DFT results

We ran r2SCAN with HSE06 band edges on crystalline Os3Zr on amorphous ZrO2 with 4.5 O/nm² between them (remark: a learned potential made the glass; doubtful) and found that its hole Schottky barrier is 3.598 eV. We ran r2SCAN on ZrPd3B (#221) (remark: without LO-TO splitting) and found that its highest Γ-point phonon frequency is 479 cm-1. We ran r2SCAN+U on Cu2(AsO4)Cl (P21/m) and found that its per-atom electron population of the occupied O(2p) states is 5.0, its occupied O 2p band center relative to the valence band maximum is -2.84 eV, its per-atom electron population of the occupied Cl(3p) states is 5.5 and its occupied Cl 3p band center relative to the valence band maximum is -2.39 eV. We ran r2SCAN on Y8Ag2Zn (#12) and found that its volume scaling exponent of the magnetic moment is 0.78 and its bulk modulus of elasticity is 51.5 GPa.